Ra3Ba5Pb4 (space group P-3m1) was studied in HSE06 hybrid DFT, where its calculated band-gap energy equals 0.00 eV. Within r2SCAN meta-GGA, hexagonal Al3NiZr3Si2 (space group P-62m, No. 189) is found to have a crystallographic density D_x of 5.28 g/cm^3, a formation energy with respect to competing phases of 44 meV per atom, an E_coh of 5.40 eV atom⁻¹ and a DOS at E_F of 0.56 per eV per atom.